Calculated properties

[r2SCAN] Ta6Ni16Ga4Ge3 (I4/mmm): unit cell volume (58 atoms) = 729.1 Å³, volume per atom = 12.57 Å³
[r2SCAN+rVV10] Li₂WO₄·H₂O (Pna2₁, no. 33): unit cell volume (Z = 4) = 496.4 Å³, volume per atom = 12.41 Å³
[r2SCAN] Zr₄Mn₂Ir₄NiPtAl₄ (I4̄2m, no. 121): unit cell volume (32 atoms) = 488.6 Å³, volume per atom = 15.27 Å³
[PBEsol] ordered Al₀.₅In₀.₂₅Ga₀.₂₅As₀.₂₅Sb₀.₇₅ (Amm2, no. 38): unit cell volume = 459.9 Å³, number of atoms in the cell = 16, volume per atom = 28.74 Å³
[r2SCAN+rVV10] C₁₁H₁₃CrNO₅S (P1̄, no. 2): unit cell volume (Z = 2) = 643.8 Å³
[r2SCAN-L] InYSn2 (P4/mmm): unit cell volume = 102.6 Å³, number of formula units Z = 1
[r2SCAN] Mg4Bi (I4/m): unit cell volume = 239.4 Å³, number of atoms in the cell = 10
[PBE] ordered Ge₁.₅Si₁.₅N₄ (R3̄m, no. 166): unit cell volume (hexagonal axes) = 390.5 Å³, number of atoms in the cell = 42
[r2SCAN+rVV10] MgAl₂S₄ (P3̄m1, no. 164): unit cell volume (Z = 1) = 143.6 Å³
[r2SCAN+rVV10] (SF6)(F2) (C2/m): unit cell volume = 459.0 Å³, number of formula units Z = 4
[r2SCAN-L] Pt₆MgAl (Fm3̄m, no. 225): unit cell volume = 487.5 Å³, number of formula units Z = 4, volume per atom = 15.23 Å³
[r2SCAN] UNpF₉ (P422, no. 89): unit cell volume = 132.6 Å³, number of atoms in the cell = 11
[PET-MAD-S 1.6 (machine-learned potential)] Cu₂GeSe₃ (Cc, no. 9): unit cell volume = 518.0 Å³, number of formula units Z = 4, volume per atom = 21.58 Å³
[r2SCAN+D4] Ga₄As₃Sb (Cm, no. 8): unit cell volume = 764.9 Å³, number of formula units Z = 4
[r2SCAN] YVO4 (Cmcm): unit cell volume = 358.2 Å³, number of formula units Z = 4
[TPSS] WPt2Ni (I4/mmm): unit cell volume (8 atoms) = 112.4 Å³, volume per atom = 14.05 Å³